First-principles data

Calculations on CaNi3P4O14 (P2_1/c) (calculated at 600 K) with r2SCAN+U yield an a-axis phonon thermal conductivity κph of 2.0 W m⁻¹ K⁻¹, a lattice contribution to the b-axis thermal conductivity of 1.9 W m⁻¹ K⁻¹ and a lattice thermal conductivity along the c axis of 2.0 W m⁻¹ K⁻¹.

With r2SCAN+rVV10, we obtain for BaAu2S2 (I41/amd) (at 300 K) a lattice thermal conductivity (kL) of 1.5 W m⁻¹ K⁻¹, a κ_lat without phonon-isotope scattering of 1.5 W m⁻¹ K⁻¹, a lattice thermal conductivity at a crystallite size of 100 nm of 1.3 W m⁻¹ K⁻¹, a phonon thermal diffusivity Dph of 1.0 mm²/s, a volumetric heat capacity at constant volume of 1.47 MJ/(m³ K) and an anharmonic phonon linewidth as a percentage of phonon frequency (weighted by heat capacity) of 2.2.

Calculations on GaYTeO6 (P-31c) (calculated at 300 K) with r²SCAN yield an a-axis phonon thermal conductivity κph of 12 W m⁻¹ K⁻¹, a lattice contribution to the b-axis thermal conductivity of 12 W m⁻¹ K⁻¹ and a lattice thermal conductivity along the c axis of 9.2 W m⁻¹ K⁻¹.

Calculations on PrRbS2 (R-3m) (calculated at 600 K) with r2SCAN+rVV10 yield a lattice thermal conductivity (kL) of 1.7 W m⁻¹ K⁻¹, a κ_lat without phonon-isotope scattering of 1.7 W m⁻¹ K⁻¹, a lattice thermal conductivity at a crystallite size of 100 nm of 1.4 W m⁻¹ K⁻¹, a phonon thermal diffusivity Dph of 1.3 mm²/s, a volumetric heat capacity at constant volume of 1.38 MJ/(m³ K) and an anharmonic phonon linewidth as a percentage of phonon frequency (weighted by heat capacity) of 4.3.